DFT results

r²SCAN gives orthorhombic MnNbB (space group No. 63) a total spin moment of 0.00 μB per formula unit.